Calculated properties

Zr₂CoSi (No. 11) / r²SCAN / PDOS(EF) of zirconium 4d orbitals per eV per atom of Zr: 0.98 / PDOS(EF) of cobalt 3d orbitals per eV per atom of Co: 0.81 / PDOS(EF) of silicon 3p orbitals per eV per atom of Si: 0.31
BaAuP (No. 194) / r2SCAN+rVV10 / PDOS(EF) of barium 5d orbitals per eV per atom of Ba: 0.12 / PDOS(EF) of gold 5d orbitals per eV per atom of Au: 0.017 / PDOS(EF) of phosphorus 3p orbitals per eV per atom of P: 0.051
YIrAs (No. 109) / r²SCAN / PDOS(EF) of yttrium 4d orbitals per eV per atom of Y: 0.42 / PDOS(EF) of iridium 5d orbitals per eV per atom of Ir: 0.42 / PDOS(EF) of arsenic 4s orbitals per eV per atom of As: 0.022 / PDOS(EF) of arsenic 4p orbitals per eV per atom of As: 0.25
Ti3Cu2Ga4 (C2/m) / r²SCAN / PDOS(EF) of titanium 3d orbitals per eV per atom of Ti: 1.02 / PDOS(EF) of copper 3d orbitals per eV per atom of Cu: 0.12 / PDOS(EF) of gallium 4s orbitals per eV per atom of Ga: 0.008 / PDOS(EF) of gallium 4p orbitals per eV per atom of Ga: 0.15
BaCeSe₄ (No. 12) / r2SCAN+rVV10 / PDOS(EF) of barium 5d orbitals per eV per atom of Ba: 0.021 / PDOS(EF) of cerium 5d orbitals per eV per atom of Ce: 0.045 / PDOS(EF) of cerium 4f orbitals per eV per atom of Ce: 2.55 / PDOS(EF) of selenium 4p orbitals per eV per atom of Se: 0.13
pyrite-type PtSb2 (Pa-3) / r²SCAN / PDOS(EF) of platinum 5d orbitals per eV per atom of Pt: 0.029 / PDOS(EF) of antimony 5s orbitals per eV per atom of Sb: 0.007 / PDOS(EF) of antimony 5p orbitals per eV per atom of Sb: 0.041
La₂YTe₄ (No. 74) / r2SCAN+rVV10 / PDOS(EF) of lanthanum 5d orbitals per eV per atom of La: 0.61 / PDOS(EF) of lanthanum 4f orbitals per eV per atom of La: 0.087 / PDOS(EF) of yttrium 4d orbitals per eV per atom of Y: 0.65 / PDOS(EF) of tellurium 5s orbitals per eV per atom of Te: 0.002 / PDOS(EF) of tellurium 5p orbitals per eV per atom of Te: 0.054